Simulation summary

Q: What does r2SCAN+U give for MoSnF6 (C2/m)?
A: The electrons per atom (filled shells, F 2p) is 5.6 and the band centre from the valence band top (filled shells, F 2p) is -4.61 eV.

Q: What does r²SCAN give for Y8FeAg2 (C2/m)?
A: The electrons per atom (filled shells, Y 4d) is 2.1, the band centre from the Fermi level (filled shells, Y 4d) is -1.16 eV, the electrons per atom (filled shells, Fe 3d) is 6.7, the band centre from the Fermi level (filled shells, Fe 3d) is -2.25 eV, the electrons per atom (filled shells, Ag 4d) is 9.7 and the band centre from the Fermi level (filled shells, Ag 4d) is -5.19 eV.

Q: What does r²SCAN give for FeLa2C2 (Pnma)?
A: The electrons per atom (filled shells, La 5d) is 2.1, the electrons per atom (filled shells, La 4f) is 0.2, the band centre from the Fermi level (filled shells, La 4f) is -1.93 eV, the electrons per atom (filled shells, Fe 3d) is 6.7, the band centre from the Fermi level (filled shells, Fe 3d) is -2.84 eV and the electrons per atom (filled shells, C 2p) is 3.2.

Task: estimate the r²SCAN result for NpAsP (P4/nmm).
Answer: electrons per atom (filled shells, P 3p) 3.4 and band centre from the Fermi level (filled shells, P 3p) -2.13 eV

Task: estimate the r2SCAN+rVV10 result for SnAgLiBr4 (Imma).
Answer: electrons per atom (filled shells, Ag 4d) 9.9, band centre from the valence band top (filled shells, Ag 4d) -2.12 eV, electrons per atom (filled shells, Sn 5s) 2.0, band centre from the valence band top (filled shells, Sn 5s) -4.96 eV, electrons per atom (filled shells, Sn 5p) 1.4 and electrons per atom (filled shells, Br 4p) 5.5

Q: What does r2SCAN+rVV10 give for VK2Te3 (P-1)?
A: The electrons per atom (filled shells, K 3p) is 6.0, the band centre from the valence band top (filled shells, K 3p) is -13.97 eV, the electrons per atom (filled shells, V 3d) is 3.8, the band centre from the valence band top (filled shells, V 3d) is -1.63 eV, the electrons per atom (filled shells, Te 5s) is 1.8 and the band centre from the valence band top (filled shells, Te 5s) is -10.34 eV.

Q: What does r²SCAN give for SnPtCe (P-62m)?
A: The electrons per atom (filled shells, Ce 5d) is 2.2, the band centre from the Fermi level (filled shells, Ce 5d) is -2.98 eV, the electrons per atom (filled shells, Ce 4f) is 1.2, the band centre from the Fermi level (filled shells, Ce 4f) is -0.37 eV, the electrons per atom (filled shells, Pt 5d) is 8.9 and the band centre from the Fermi level (filled shells, Pt 5d) is -3.82 eV.

Task: estimate the r2SCAN+rVV10 result for CuRbTeSe3 (P21/m).
Answer: electrons per atom (filled shells, Te 5p) 3.2, electrons per atom (filled shells, Se 4p) 4.7 and band centre from the Fermi level (filled shells, Se 4p) -3.30 eV

Q: What does r²SCAN give for RuNiAs (P21/m)?
A: The electrons per atom (filled shells, As 4p) is 3.5 and the band centre from the Fermi level (filled shells, As 4p) is -5.63 eV.

Task: estimate the r²SCAN result for Zn4CuFe (Cmmm).
Answer: electrons per atom (filled shells, Fe 3d) 7.0, band centre from the Fermi level (filled shells, Fe 3d) -2.47 eV, electrons per atom (filled shells, Cu 3d) 9.8, band centre from the Fermi level (filled shells, Cu 3d) -3.36 eV, electrons per atom (filled shells, Zn 3d) 10 and band centre from the Fermi level (filled shells, Zn 3d) -7.78 eV

Q: What does r²SCAN give for RhZn2 (I41/amd)?
A: The electrons per atom (filled shells, Rh 4d) is 8.8, the band centre from the Fermi level (filled shells, Rh 4d) is -2.29 eV, the electrons per atom (filled shells, Zn 3d) is 10 and the band centre from the Fermi level (filled shells, Zn 3d) is -7.48 eV.

Q: What does r²SCAN give for Hf3NiRh2InAl2 (Amm2)?
A: The electrons per atom (filled shells, Hf 5d) is 2.9, the band centre from the Fermi level (filled shells, Hf 5d) is -2.57 eV, the electrons per atom (filled shells, Ni 3d) is 8.9, the band centre from the Fermi level (filled shells, Ni 3d) is -2.14 eV, the electrons per atom (filled shells, Rh 4d) is 8.3 and the band centre from the Fermi level (filled shells, Rh 4d) is -3.07 eV.

Task: estimate the r²SCAN result for HfTi5Ga6 (Immm).
Answer: electrons per atom (filled shells, Ga 4p) 2.4 and band centre from the Fermi level (filled shells, Ga 4p) -3.24 eV

Q: What does r2SCAN+rVV10 give for C9H6N2O5 (P-1)?
A: The electrons per atom (filled shells, N 2p) is 3.6 and the band centre from the valence band top (filled shells, N 2p) is -5.75 eV.

Task: estimate the r²SCAN result for CoGeOSe (Pca21).
Answer: electrons per atom (filled shells, O 2p) 5.0, band centre from the valence band top (filled shells, O 2p) -4.66 eV, electrons per atom (filled shells, Se 4p) 4.7 and band centre from the valence band top (filled shells, Se 4p) -3.17 eV

Task: estimate the r²SCAN result for BaCaPtO3 (C2/m).
Answer: electrons per atom (filled shells, Ba 5p) 5.8, band centre from the valence band top (filled shells, Ba 5p) -12.23 eV, electrons per atom (filled shells, Pt 5d) 8.3, band centre from the valence band top (filled shells, Pt 5d) -2.92 eV, electrons per atom (filled shells, O 2p) 5.2 and band centre from the valence band top (filled shells, O 2p) -3.40 eV

Q: What does r²SCAN give for ZrSr2F8 (I-42m)?
A: The electrons per atom (filled shells, Zr 4d) is 1.4, the band centre from the valence band top (filled shells, Zr 4d) is -2.55 eV, the electrons per atom (filled shells, F 2p) is 5.7 and the band centre from the valence band top (filled shells, F 2p) is -1.25 eV.

Task: estimate the r²SCAN result for RhCoMg4La2 (Amm2).
Answer: electrons per atom (filled shells, La 5d) 2.8, band centre from the Fermi level (filled shells, La 5d) -1.82 eV, electrons per atom (filled shells, La 4f) 0.2, band centre from the Fermi level (filled shells, La 4f) -1.33 eV, electrons per atom (filled shells, Co 3d) 7.9 and band centre from the Fermi level (filled shells, Co 3d) -2.12 eV

Q: What does r2SCAN+rVV10 give for Y6Se5 (C2/m)?
A: The electrons per atom (filled shells, Y 4d) is 2.2, the electrons per atom (filled shells, Se 4p) is 4.5 and the band centre from the Fermi level (filled shells, Se 4p) is -5.23 eV.

Task: estimate the r²SCAN result for Tl4CdF6 (R-3c).
Answer: electrons per atom (filled shells, Tl 6s) 1.8, band centre from the valence band top (filled shells, Tl 6s) -2.52 eV, electrons per atom (filled shells, Tl 6p) 0.5, band centre from the valence band top (filled shells, Tl 6p) -3.11 eV, electrons per atom (filled shells, Cd 4d) 9.9 and band centre from the valence band top (filled shells, Cd 4d) -6.16 eV

Task: estimate the r2SCAN+rVV10 result for CuC10N2H6Br6 (P-1).
Answer: electrons per atom (filled shells, H 1s) 0.7, band centre from the valence band top (filled shells, H 1s) -6.72 eV, electrons per atom (filled shells, Br 4p) 5.2 and band centre from the valence band top (filled shells, Br 4p) -2.28 eV

Task: estimate the r2SCAN+rVV10 result for TcReS4 (P-1).
Answer: electrons per atom (filled shells, Re 5d) 5.4, band centre from the valence band top (filled shells, Re 5d) -3.42 eV, electrons per atom (filled shells, Tc 4d) 5.7, band centre from the valence band top (filled shells, Tc 4d) -2.96 eV, electrons per atom (filled shells, S 3p) 4.3 and band centre from the valence band top (filled shells, S 3p) -3.56 eV

Q: What does r²SCAN give for In6AgSr2 (P-3m1)?
A: The electrons per atom (filled shells, Ag 4d) is 9.8, the band centre from the Fermi level (filled shells, Ag 4d) is -4.99 eV, the electrons per atom (filled shells, In 5s) is 1.3, the band centre from the Fermi level (filled shells, In 5s) is -5.18 eV, the electrons per atom (filled shells, In 5p) is 2.2 and the band centre from the Fermi level (filled shells, In 5p) is -2.58 eV.

Q: What does r2SCAN+rVV10 give for PtBa2Se (R-3m)?
A: The electrons per atom (filled shells, Ba 5p) is 6.0, the band centre from the valence band top (filled shells, Ba 5p) is -11.93 eV, the electrons per atom (filled shells, Pt 5d) is 9.7, the band centre from the valence band top (filled shells, Pt 5d) is -0.70 eV, the electrons per atom (filled shells, Se 4p) is 5.4 and the band centre from the valence band top (filled shells, Se 4p) is -0.99 eV.

Task: estimate the r²SCAN result for C15 Ni2Ca.
Answer: electrons per atom (filled shells, Ni 3d) 9.0 and band centre from the Fermi level (filled shells, Ni 3d) -1.71 eV

Q: What does r²SCAN give for Ga6ZnCa (P4/mmm)?
A: The electrons per atom (filled shells, Zn 3d) is 9.9, the band centre from the Fermi level (filled shells, Zn 3d) is -8.13 eV, the electrons per atom (filled shells, Ga 4s) is 1.1, the band centre from the Fermi level (filled shells, Ga 4s) is -6.77 eV, the electrons per atom (filled shells, Ga 4p) is 2.3 and the band centre from the Fermi level (filled shells, Ga 4p) is -3.81 eV.

Task: estimate the r2SCAN+rVV10 result for La4GePS2 (P2/m).
Answer: electrons per atom (filled shells, La 5d) 2.0, electrons per atom (filled shells, La 4f) 0.2, band centre from the Fermi level (filled shells, La 4f) -2.14 eV, electrons per atom (filled shells, Ge 4s) 1.3, band centre from the Fermi level (filled shells, Ge 4s) -7.54 eV and electrons per atom (filled shells, Ge 4p) 3.0

Q: What does r²SCAN give for Sr2Ir2O7 (Fd-3m)?
A: The electrons per atom (filled shells, Ir 5d) is 6.4, the band centre from the Fermi level (filled shells, Ir 5d) is -4.09 eV, the electrons per atom (filled shells, O 2p) is 4.9 and the band centre from the Fermi level (filled shells, O 2p) is -3.43 eV.

Task: estimate the r2SCAN+rVV10 result for Cr2MnTe4 (Fd-3m).
Answer: electrons per atom (filled shells, Te 5p) 4.6 and band centre from the Fermi level (filled shells, Te 5p) -3.27 eV

Q: What does r²SCAN give for Y2Al (Cmcm)?
A: The electrons per atom (filled shells, Y 4d) is 2.1, the band centre from the Fermi level (filled shells, Y 4d) is -1.36 eV, the electrons per atom (filled shells, Al 3p) is 2.3 and the band centre from the Fermi level (filled shells, Al 3p) is -1.92 eV.

Q: What does r²SCAN give for BiTiZr4 (C2/c)?
A: The electrons per atom (filled shells, Zr 4d) is 3.1, the band centre from the Fermi level (filled shells, Zr 4d) is -1.31 eV, the electrons per atom (filled shells, Ti 3d) is 2.9, the band centre from the Fermi level (filled shells, Ti 3d) is -1.10 eV, the electrons per atom (filled shells, Bi 6s) is 1.6 and the band centre from the Fermi level (filled shells, Bi 6s) is -11.56 eV.

Q: What does r2SCAN+rVV10 give for KNaY2Cl8 (P2/m)?
A: The electrons per atom (filled shells, K 3p) is 6.0, the band centre from the valence band top (filled shells, K 3p) is -10.63 eV, the electrons per atom (filled shells, Y 4d) is 1.6, the electrons per atom (filled shells, Cl 3p) is 5.5 and the band centre from the valence band top (filled shells, Cl 3p) is -1.15 eV.